formula & space group & theory & remark & B/G ratio & longitudinal wave speed c_L [km/s] & transverse wave speed c_T [km/s] & average sound velocity [km/s] & Θ_D [K] & glass limit of κ_lat [W m⁻¹ K⁻¹] & observed \\
\hline
triclinic Fe3Na7O8 & P-1, #2 & r2SCAN+U & - & 2.05 & 5.55 & 3.01 & 3.36 & 421 & 1.1 & - \\
rhombohedral AlLiK2F6 & - & r²SCAN & - & 1.66 & 5.56 & 3.21 & 3.57 & 459 & 1.2 & - \\
orthorhombic Sc2BaO4 & Pnma, #62 & r²SCAN & - & 1.89 & 6.95 & 3.87 & 4.31 & 541 & 1.5 & - \\
NaFe2(HPO4)(PO4) & P-1 & r2SCAN+U & - & 2.71 & 4.41 & 2.19 & 2.46 & 310 & 0.88 & - \\
tetragonal Ga2Pt2NiMnTi2 & P-4m2, #115 & r²SCAN & metallic, and in good metals electrons carry most of the heat & 3.04 & 4.56 & 2.18 & 2.45 & 301 & 0.84 & - \\
monoclinic Mn2Sc2C3 & C2/m, #12 & r²SCAN & metallic, and in good metals electrons carry most of the heat & 1.69 & 7.59 & 4.36 & 4.85 & 635 & 1.8 & - \\
orthorhombic Ga2BaO4 & Cmc2_1, #36 & r²SCAN & - & 2.14 & 4.95 & 2.66 & 2.97 & 356 & 0.93 & - \\
TiO2-II & Pbcn & r²SCAN & - & 2.44 & 9.04 & 4.65 & 5.21 & 715 & 2.2 & TiO2 (rutile, P42/mnm): longitudinal speed of sound = 9.27 km/s (polycrystal), transverse speed of sound = 5400 m/s (average value); TiO2 (tetragonal): Debye temperature = 760 K (single crystal) \\
Ca2PdO3 & Immm & r²SCAN & - & 1.88 & 6.56 & 3.66 & 4.08 & 515 & 1.4 & - \\
triclinic IrNi7Co4 & P-1, #2 & r²SCAN & metallic, and in good metals electrons carry most of the heat & 2.08 & 5.95 & 3.22 & 3.59 & 481 & 1.4 & - \\
NbAgAu4 & P4/mmm & r²SCAN & metallic, and in good metals electrons carry most of the heat & 5.01 & 3.48 & 1.38 & 1.57 & 180 & 0.52 & - \\
tetragonal GaAu4La2Ge3 & P-4m2, #115 & r²SCAN & metallic, and in good metals electrons carry most of the heat & 2.89 & 3.72 & 1.81 & 2.03 & 220 & 0.54 & - \\
orthorhombic La3SbN2 & Pmmn, #59 & r²SCAN & - & 2.24 & 4.16 & 2.20 & 2.46 & 252 & 0.56 & - \\
MgAlCrS4 & Imma & r²SCAN & - & 1.95 & 7.19 & 3.97 & 4.42 & 497 & 1.2 & - \\
YZr3Zn4 & R-3m & r²SCAN & metallic, and in good metals electrons carry most of the heat & 2.30 & 4.80 & 2.52 & 2.82 & 313 & 0.76 & - \\
tetragonal Ga2Cu2Mn4N & P4/mmm, #123 & r²SCAN & metallic, and in good metals electrons carry most of the heat & 1.75 & 4.98 & 2.84 & 3.15 & 401 & 1.1 & - \\
SrCa2Cu2Si2 & R-3m & r²SCAN & metallic, and in good metals electrons carry most of the heat & 1.40 & 4.28 & 2.59 & 2.86 & 299 & 0.65 & - \\
trigonal In2CuNi3Zr2 & P3m1, #156 & r²SCAN & metallic, and in good metals electrons carry most of the heat & 2.49 & 5.11 & 2.62 & 2.93 & 345 & 0.90 & - \\
triclinic C10H10Br6N2O2U & P-1, #2 & r2SCAN+rVV10 & - & 2.78 & 2.46 & 1.21 & 1.36 & 163 & 0.44 & - \\
monoclinic Pr2BC & C2/m, #12 & r2SCAN+rVV10 & metallic, and in good metals electrons carry most of the heat & 2.16 & 3.75 & 2.00 & 2.24 & 236 & 0.54 & - \\
tetragonal InNi4Y2Si3 & P-4m2, #115 & r²SCAN & metallic, and in good metals electrons carry most of the heat & 2.26 & 5.81 & 3.06 & 3.42 & 407 & 1.1 & - \\
tetragonal Bi2GdO4Cl & P4/mmm, #123 & r²SCAN & - & 1.98 & 3.93 & 2.16 & 2.41 & 278 & 0.69 & - \\
monoclinic YLa5N6 & C2/m, #12 & r²SCAN & - & 1.78 & 5.94 & 3.37 & 3.74 & 425 & 1.0 & - \\
BaAgSF & P4/nmm & r²SCAN & - & 2.18 & 4.01 & 2.14 & 2.39 & 258 & 0.60 & - \\